Computed values

With r2SCAN+rVV10, we obtain for Rb$_2$InAcCl$_6$ (P2$_1$/c) an energy above the convex hull of 105 meV atom⁻¹, an atomisation energy per atom of 3.84 eV/atom, a calculated density of 3.47 g/cm³ and an E$_{form}$ (SOC) of -2.237 eV/atom. With r2SCAN+U, we obtain for K$_2$CuNiF$_6$ (P4/mmm) a distance between the nearest copper and fluorine atoms of 1.99 Å, a distance between the nearest nickel and fluorine atoms of 2.00 Å and a distance between the nearest potassium and fluorine atoms of 2.82 Å.